Computed values

formula & space group & case & theory & remark & mean electron effective mass [m_e] \\
\hline
ordered CsLi$_2$Sb$_{0.5}$As$_{0.5}$ & Pmm2 & - & r2SCAN+rVV10 & - & 0.29 \\
La7PdCl12 & P-1 & - & r2SCAN+rVV10 & - & 2.60 \\
TbGaTeO$_6$ & P312 & - & r²SCAN & - & 0.48 \\
FrFeSe$_2$ & C2/c & - & r2SCAN+rVV10 & - & 4.80 \\
Ag(NH$_3$)CN & Pbcm & - & r2SCAN+rVV10 & - & 0.68 \\
Ta2NbSe6H3 & Cm & - & rev-vdW-DF2 & doubtful & 0.59 \\
Sr$_2$YPaN$_4$ & P2/m & - & r²SCAN & - & 0.49 \\
Sc$_6$WO$_{12}$ & R$\bar{3}$ & external pressure of 4.5 GPa & r²SCAN & doubtful & 4.53 \\
RbNb$_3$VCl$_{11}$ & Pnma & - & r2SCAN+U & - & 44.00 \\
Mg$_4$Cl$_3$FAt$_4$ & I$\bar{4}$2m & - & r2SCAN+D3(BJ) & - & 0.22 \\
CrS2 & R3m & sheet, 4 layers & r2SCAN+D3(BJ) & - & 0.83 \\
AlTi$_4$Se$_4$S$_4$ & F$\bar{4}$3m & - & r²SCAN & - & 1.80 \\
Fr$_4$KBr$_5$ & I4/m & - & r2SCAN+rVV10 & - & 0.35 \\
Sr2LaAgSe4 & P2/m & - & r2SCAN+rVV10 & - & 0.52 \\
ZnGa$_2$SnN$_4$ & Pm & - & GGA-PBEsol & doubtful: the gap is so narrow that the bands may be inverted & 0.07 \\
Li2Sc2Pd2PbSn & P-4m2 & - & r²SCAN & - & 0.87 \\